Calculated properties

LiSr₂ReN₄ in No. 11; r2SCAN meta-GGA; electron–LO-phonon coupling constant αe 2.20; electron polaron binding energy 104 meV; electron-polaron mass m_pol 1.3 m₀; αh 3.47; hole-polaron binding energy Eb 170 meV; m_pol (holes) 5.4 m₀